First-principles data

OsAg3Cl8 (space group C222) / r2SCAN+rVV10 / magnetic moment per atom: 0.00 μB per atom
IrFe6O12 (space group R-3) / r2SCAN meta-GGA / magnetic moment per atom: 0.00 μB per atom
GaFeU (space group P-62m), uniaxial strain ∥ [0001]: +2.4% / PBEsol+SOC (remark: doubtful) / magnetic moment per atom: 0.12 μB per atom
MnRh2In (space group P4/mmm), -1% biaxial strain in the (001) plane / WC / magnetic moment per atom: 1.09 μB per atom